First-principles data

P2Se (P2_1/m, monoclinic), at 300 kelvin | r²SCAN+rVV10 | 50% thermal conductivity accumulation frequency 63 1/cm | 90% thermal conductivity accumulation frequency 195 1/cm
Mn2PdO6 (C2/m, monoclinic) | r²SCAN+U+rVV10 | average Mn Bader charge 1.99 e | average Pd Bader charge 1.50 e | average O Bader charge -0.91 e